DFT results

When tetragonal ScMn2Sn2 [I4/mmm, tetragonal] is calculated with r²SCAN, the mean Bader basin volume V_Bader of Sc is 14.2 Å^3, the mean Bader basin volume V_Bader of Mn is 15.9 Å^3 and the mean Bader basin volume V_Bader of Sn is 30.3 Å^3.

When tetragonal SrCa11 [P4/mmm, tetragonal] is calculated with r²SCAN, the mean Bader basin volume V_Bader of Sr is 32.1 Å^3 and the mean Bader basin volume V_Bader of Ca is 45.3 Å^3.

We ran r²SCAN on CaAg4Zn2Al [R-3m] and found that its mean Bader basin volume V_Bader of Ca is 14.3 Å^3, its mean Bader basin volume V_Bader of Ag is 22.7 Å^3, its mean Bader basin volume V_Bader of Zn is 16.8 Å^3 and its mean Bader basin volume V_Bader of Al is 10.0 Å^3.

We ran r²SCAN on monoclinic La2Ni3Al9 [C2/c, monoclinic] and found that its mean Bader basin volume V_Bader of La is 21.6 Å^3, its mean Bader basin volume V_Bader of Ni is 22.9 Å^3 and its mean Bader basin volume V_Bader of Al is 13.7 Å^3.

We ran r²SCAN on La2PtCu3Ga4 [P-4m2] and found that its mean Bader basin volume V_Bader of La is 21.7 Å^3, its mean Bader basin volume V_Bader of Pt is 23.9 Å^3, its mean Bader basin volume V_Bader of Cu is 16.6 Å^3 and its mean Bader basin volume V_Bader of Ga is 17.2 Å^3.

When tetragonal Mg3HfPd12 [P4/mmm, tetragonal] is calculated with r²SCAN, the mean Bader basin volume V_Bader of Mg is 5.4 Å^3, the mean Bader basin volume V_Bader of Hf is 12.2 Å^3 and the mean Bader basin volume V_Bader of Pd is 18.1 Å^3.

We ran r2SCAN+rVV10 on C18H30CdN4O6S2 [P-1] and found that its mean Bader basin volume V_Bader of N is 11.2 Å^3, its mean Bader basin volume V_Bader of H is 5.9 Å^3, its mean Bader basin volume V_Bader of Cd is 15.6 Å^3, its mean Bader basin volume V_Bader of C is 9.6 Å^3, its mean Bader basin volume V_Bader of O is 17.3 Å^3 and its mean Bader basin volume V_Bader of S is 5.1 Å^3.

When monoclinic Y2Pd2Ag3 [C2/m, monoclinic] is calculated with r²SCAN, the mean Bader basin volume V_Bader of Y is 15.9 Å^3, the mean Bader basin volume V_Bader of Pd is 23.6 Å^3 and the mean Bader basin volume V_Bader of Ag is 20.9 Å^3.